[MACE-MPA-0 (machine-learned potential)] Sc-Zn compound ScZn₅ in #191: conventional cell volume = 95.78 Å³, number of atoms in the cell = 6
[MACE-MPA-0 (machine-learned potential)] Ti₂GeO₆ in #21: unit cell volume = 345.2 Å³, number of atoms in the cell = 18
[HSE06] ZnCdHg₂SeTe₃ in #25: unit-cell volume = 256.3 Å³, number of formula units Z = 1
[rev-vdW-DF2] manganese nickel chloride (MnNi₂Cl₆) in #12: volume of the unit cell = 366.9 Å³, number of formula units Z = 2